Computed values

| crystal | space group | theory | result |
|---|---|---|---|
| WRh3 on 6H-SiC(0001) | - | DFT (r2SCAN) | interface energy 0.24 J/m² |
| ordered SrAg₂Te₀.₅S₁.₅ | Amm2 | BEEF-vdW | electron effective mass m* 0.14 m_0 |
| Ga₂Sc₃Zn₉ | Immm | DFT (r2SCAN) | plasma frequency 4.26 eV; √⟨v_F²⟩ 5.34 ×10⁵ m/s; λ × ρ_0 15.7 ×10⁻¹⁶ Ω m²; minimum plasma energy ħω_p 3.84 eV; max. plasma freq. 4.70 eV; ρλ along the most favorable axis 13.1 ×10⁻¹⁶ Ω m² |
| Br₆CsHTc | P1̄ | r²SCAN+rVV10 | largest spin magnetic moment in an atom-centered sphere 2.10 μB |